First-principles data

Formula	Symmetry	Case	Theory	Remark	Result
Ge2TeSe	Pm	Pr on Ge's site, site 1a at 0 0 0	HSE06	further charges may be stable; 4f levels left out	(0/+1) defect level above the top of the valence band 0.20 eV; (0/+1) defect level below the bottom of the conduction band 0.00 eV
Cd(H2PO2)2	C2/c	-	r2SCAN+rVV10	-	elastic stiffness C46 -1.7 GPa
LaAgO2	R-3m	conduction electrons	r2SCAN+SOC	-	S at carrier concentration 1e+18 cm⁻³ and T = 600 K -621 uV/K; S at carrier concentration 1e+19 cm⁻³ and T = 600 K -425 uV/K; S at carrier concentration 1e+20 cm⁻³ and T = 600 K -247 uV/K; S at carrier concentration 1e+21 cm⁻³ and T = 600 K -117 uV/K
NiAuAs4	P2_1/c	-	r2SCAN	-	Bader volume averaged over Ni sites 11.9 Å³; Bader volume averaged over Au sites 20.0 Å³; Bader volume averaged over As sites 18.9 Å³
InGa3O6	Cm	N(O) defect, Wyckoff position 2a (0.31, 0, 0.41)	r2SCAN with HSE06 band edges	The perfect crystal gains by a distortion that a defect or a carrier set off in another calculation, so it is probably unstable at 0 K, and these numbers are for the undistorted form	emission FWHM at 300 K for electron capture in charge state 0 0.62 eV
MgZrN2	I41/amd	interstitial H	r2SCAN with HSE06 band edges	-	(0/+1) defect level above the top of the valence band 1.59 eV; (0/+1) defect level below the bottom of the conduction band 0.00 eV
UBrF2	Cmcm	-	r2SCAN+U	-	U local moment 2.57 μB
Ba3In2O5Cl2	I4/mmm	holes	HSE06+SOC	-	S at carrier concentration 1e+18 cm⁻³ and T = 300 K 553 uV/K; S at carrier concentration 1e+19 cm⁻³ and T = 300 K 355 uV/K; S at carrier concentration 1e+20 cm⁻³ and T = 300 K 159 uV/K; S at carrier concentration 1e+21 cm⁻³ and T = 300 K 23 uV/K
Ta2AsP	Pmm2	4/4 SL	r2SCAN	-	formation energy -0.8 eV/atom
Ca2ZrWO6	P2_1/c	-	r2SCAN+U	-	B/G 2.15; v_l 6.80 km s⁻¹; speed of sound (transverse waves) 3.64 km s⁻¹; average speed of sound 4.07 km s⁻¹; Debye temperature θ_D 522 K; minimal lattice thermal conductivity (k_min) 1.5 W/m·K
a-HfSiO4 covered by Au3Ta	-	-	r2SCAN	a learned potential made the glass; this method failed a lab check: effective work function on HfO₂	effective work function 4.557 eV
BaZn2O3	Immm	-	r2SCAN	-	hole effective mass along the b axis 0.46 m_e; a-axis hole mass m_h,a 1.9 m_e; m_h* (∥ c) 6.9 m_e
Cs3BiO3	P213	(100) surface, ending in Cs2O over O, from the bulk band edges	r2SCAN+rVV10	-	surface EA 0.0 eV
Rb2NaVBr6	Fm-3m	-	HSE06	-	calculated smallest valence-to-conduction band separation at the same k-point 2.61 eV
rutile SnO2	P4_2/mnm	V(Sn)-Sb(Sn) associate	HSE06	Sb_Sn–v_Sn can rearrange into a lower defect; shallow levels aren't counted	lowest stable net charge -3 e
In2SiTe	I-42d	-	r2SCAN+SOC	The undoped crystal's own electrons and holes change the coefficient by 10 μV/K or more up to 10¹⁸ per cm³ at 900 K, and the second set's often at heavier doping and lower temperature too. Those values hang on the gap, and on giving electrons and holes the same relaxation time. r2SCAN usually makes a gap too narrow. HSE06 gives these bands a gap of 0.98 eV	relaxation-time-normalized electrical conductivity of the undoped crystal parallel to the a axis at 600 K 0.0022 ×10¹⁸ per Ω m s; relaxation-time-normalized electrical conductivity of the undoped crystal parallel to the a axis at 900 K 0.047 ×10¹⁸ per Ω m s; σ_c/τ (undoped, 600 K) 0.0019 ×10¹⁸ per Ω m s; σ_c/τ (undoped, 900 K) 0.042 ×10¹⁸ per Ω m s
SrCa2P	R-3m	-	r2SCAN+rVV10	-	R(450 nm) 23 %; R(550 nm) 23 %; R(633 nm) 34 %; R(650 nm) 39 %
Sc4ZnAl3	R-3m	-	r2SCAN	-	TCR at 300 K 0.38 % per K; electrical resistivity at 77 K 2.3 μΩ-cm; 8 nm wire resistivity at 300 K along the best of three axes 40 μΩ-cm; current-weighted average electron MFP ⟨ℓ⟩ at 300 K 11 nm; Drude lifetime τ_D at T = 300 K 22 fs; electronic thermal conductivity from the Wiedemann–Franz law at 300 K 40 W/m·K
TiAl/ZnS(110) Schottky contact	-	-	r2SCAN	-	specific interface energy γ_i 0.21 J/m^2
amorphous Sn61Ga30Ge9 oxide	-	-	r2SCAN	a learned potential made the glass	static dielectric constant 13.7
Ba2Ag2HfSe5	C2/m	-	HSE06+SOC	-	undoped electrical conductivity over relaxation time at 600 K 0.0010 ×10¹⁸ per Ω m s; undoped electrical conductivity over relaxation time at 900 K 0.029 ×10¹⁸ per Ω m s
CsNaThO3	P2_1/m	-	r2SCAN	-	number of electrons in occupied 2p states per O atom 4.9; band center ε_2p − E_VBM of occupied O states -1.14 eV
Sr3AgAu2	Cmmm	-	r2SCAN	-	NN Sr–Au separation 3.26 Å; NN Sr–Ag separation 3.32 Å
CsNpTe2	R-3m	-	r2SCAN+rVV10	-	effective mass of electrons in the (001) plane 0.37 m_e; electron effective mass m_e* along the c direction 0.68 m_e